With HSE06, we obtain for orthorhombic Mn2FeNi in Pmm2, no. 25 (at 4 GPa) (remark: without LO-TO splitting) a highest optical phonon frequency at Γ of 339 1/cm.